At the PET-MAD-S 1.6 (machine-learned potential) level, orthorhombic AgPt₂Pd₂La (space group Imm2) shows a unit cell volume of 223.4 Å³ and a number of atoms in the cell of 12.
At the DFT-PBEsol level, monoclinic Al₄GaInP₂Sb₄ (space group Cm) shows a unit cell volume (Z = 2) of 640.1 Å³.
At the DFT-r2SCAN level, trigonal MnHgTeO₆ (space group P-31c) shows a unit cell volume (Z = 2) of 221.4 Å³ and a volume per atom of 12.30 Å³.
According to SCAN+rVV10, orthorhombic Cd₂MgS₃ (space group Immm) has a unit cell volume of 231.1 Å³ and a number of atoms in the cell of 12.
At the DFT-PBEsol level, La2PtPd (space group Fm-3m) shows a unit cell volume (Z = 4) of 375.1 Å³.
At the LAK level, beta-zirconium shows a unit cell volume (2 atoms) of 49.11 Å³.
According to DFT-r2SCAN, Mg4Nb2PdAu5 (space group I4/mmm) has a unit cell volume (24 atoms) of 410.3 Å³.
At the DFT-r2SCAN level, cubic GaMo (space group P2₁3) shows a unit cell volume of 123.4 Å³ and a number of atoms in the cell of 8.
At the SevenNet-0 (machine-learned potential) level, orthorhombic ordered SnS₀.₅Se₀.₅ (space group Pmn2₁) shows a unit cell volume of 216.3 Å³ and a number of atoms in the cell of 8.
According to WC, trigonal HgAs₂O₆ (space group P-31m) has a unit cell volume (9 atoms) of 104.8 Å³.
According to MS2, tetragonal SnHfSi₂O₈ (space group I-4m2) has a unit cell volume of 255.1 Å³, a number of formula units Z of 2 and a volume per atom of 10.63 Å³.
According to DFT-r2SCAN, tetragonal ordered CdSe₀.₅Te₀.₅ (space group P4/mmm) has a unit cell volume (4 atoms) of 102.7 Å³ and a volume per atom of 25.68 Å³.
According to r2SCAN+rVV10, trigonal CeHICl (space group P-3m1) has a unit cell volume of 203.3 Å³ and a number of atoms in the cell of 8.
At the AM05 level, orthorhombic Sn₂C₃Si₃ (space group Amm2) shows a unit cell volume (Z = 2) of 241.2 Å³.
According to DFT-PBEsol, orthorhombic GeSi₃O₈ (space group Pmmm) has a unit cell volume of 99.01 Å³, a number of formula units Z of 1 and a volume per atom of 8.251 Å³.
According to DFT-r2SCAN, Cu3AsSe3S (space group R3m) has a unit cell volume (hexagonal axes, 24 atoms) of 494.3 Å³ and a volume per atom of 20.60 Å³.
At the rigid-ion Morse (force field) level, MgZnAl4O8 (space group F-43m) shows a unit cell volume of 523.9 Å³, a number of atoms in the cell of 56 and a volume per atom of 9.356 Å³.
At the BEEF-vdW level, CsAg5Te3 (space group P42/mnm) shows a unit cell volume of 1073 Å³, a number of formula units Z of 4 and a volume per atom of 29.80 Å³.
According to MACE-MPA-0 (machine-learned potential), rock salt magnesium selenide has a unit cell volume (Z = 4) of 166.4 Å³ and a volume per atom of 20.80 Å³.
According to DFT-r2SCAN, monoclinic Os₃As₄Te₂ (space group P2₁/c) has a unit cell volume (18 atoms) of 342.9 Å³.
At the DFT (LDA) level, triclinic Sn₂CdMgP₂As₂ (space group P1) shows a unit cell volume of 206.2 Å³ and a number of formula units Z of 1.
At the DFT-HSE06 level, Ba12Sr4Ca7GeMo8O48 (space group Cm) shows a unit cell volume of 2330 Å³ and a number of formula units Z of 2.
According to MACE-MPA-0 (machine-learned potential), monoclinic As₅SbSe₄Te₅ (space group Cm) has a unit cell volume of 885.9 Å³ and a number of formula units Z of 2.
At the DFT-HSE06 level, trigonal Zn₃Be₃Se₅Te (space group P3m1) shows a unit cell volume of 251.4 Å³ and a number of formula units Z of 1.
At the DFT-r2SCAN level, cubic VTaCu₆S₈ (space group F-43m) shows a unit cell volume of 1285 Å³ and a number of formula units Z of 4.
At the DFT-PBEsol level, monoclinic In₃Zn₆Y₂LaMg₃ (space group C2) shows a unit cell volume of 627.8 Å³, a number of atoms in the cell of 30 and a volume per atom of 20.93 Å³.
According to DFT-r2SCAN, NiAs-type titanium monosulfide has a unit cell volume of 59.30 Å³, a number of atoms in the cell of 4 and a volume per atom of 14.82 Å³.
At the DFT (LDA) level, CoCuIn (space group P3m1) shows a unit cell volume (6 atoms) of 79.26 Å³.
According to revPBE+D3(BJ), rock-salt InSe (space group Fm-3m) has a unit cell volume (Z = 4) of 195.9 Å³.
At the DFT-HSE06 level, monoclinic PuK₂Cl₆ (space group C2/m) shows a unit cell volume of 606.9 Å³ and a number of formula units Z of 2.
According to DFT-r2SCAN, tetragonal Al₃Ag (space group P4/mmm) has a unit cell volume (Z = 1) of 64.77 Å³ and a volume per atom of 16.19 Å³.
According to r2SCAN+rVV10, rutile CrO2 (space group P42/mnm) has a unit cell volume of 56.10 Å³, a number of formula units Z of 2 and a volume per atom of 9.350 Å³.